[r²SCAN with HSE06 band edges] Ca3WO6 (R-3), W vacancy, site 3a at 0 0 0 (remark: further charges may be stable): (-/0) charge transition level above the VBM = 2.31 eV, (-/0) charge transition level below the CBM = 2.57 eV, (2-/-) charge transition level above the VBM = 2.60 eV, (2-/-) charge transition level below the CBM = 2.28 eV, (4-/2-) charge transition level above the VBM = 3.09 eV, (4-/2-) charge transition level below the CBM = 1.78 eV
[r²SCAN+rVV10] Rb2CdUSe4 (P2/m): E_form = -1.34 eV atom⁻¹
[DFT (r2SCAN)] Ga2Pd4Y (P4_2/mnm, tetragonal): unscreened free-carrier plasma energy ħω_p = 4.20 eV, smallest eigenvalue of the unscreened plasma frequency tensor = 3.62 eV, energy of the lowest plasmon mode = 13.07 eV, plasmonic quality factor −ε1/ε2 at 633 nm = 0.39, αs (opaque sample) = 37 %, T_vis of a 10 nm film = 26 %
[DFT (r2SCAN)] Sn3PtPd2Y3 (P-62m, hexagonal): plasma frequency ωp = 2.77 eV, √⟨v_F²⟩ = 4.42 ×10⁵ m/s, electrical resistivity times electron MFP = 29.3 ×10⁻¹⁶ Ω m², minimum plasma energy ħω_p = 2.22 eV, Drude plasma energy (maximum over directions) = 3.64 eV, ρ0λ along the best axis = 16.6 ×10⁻¹⁶ Ω m²